Calculated properties

[r²SCAN] La₄CoPt [#15]: Fermi-level DOS projected onto La 5d orbitals (per eV per La atom) = 0.95, Fermi-level DOS projected onto La 4f orbitals (per eV per La atom) = 0.099, Fermi-level DOS projected onto Co 3d orbitals (per eV per Co atom) = 0.32, Fermi-level DOS projected onto Pt 5d orbitals (per eV per Pt atom) = 0.17